Crystal  Symmetry  Functional  Film's extinction coefficient k at 248 nm  Film's refractive index n at 248 nm
ZnMnTi2O6  R3  r2SCAN+U with the gap of HSE06, with independent particles  0.63  2.97
NaCu4Sb2  R-3m  r2SCAN+rVV10, with independent particles  2.03  1.75